Calculated properties

Task: estimate the HSE06 result for RbTlI2Br2 [Ama2].
Answer: calculated band gap E_g 3.00 eV